Calculated properties

With an independent-particle absorption spectrum (r²SCAN+rVV10, shifted to HSE06's gap), we obtain for Ag2HgF4 (P43212) an electronic permittivity by independent particles of 3.71, a long-wave birefringence by independent particles of 0.042, a long-wave refractive index by independent particles of 1.93, a spread of the onset of absorption between polarisations of 0.10 eV and a calculated height of the onset of absorption above the band gap of 0.55 eV.
Calculations on Mo3Se2S4 (Amm2) with r²SCAN+rVV10 with independent particles and HSE06's gap yield an electronic permittivity by independent particles of 10.92, a spread of the onset of absorption between polarisations of 0.70 eV, a limiting solar efficiency of a film 500 nm thick of 18.4 % and an absorption coefficient at 589 nm of 12.23 per μm.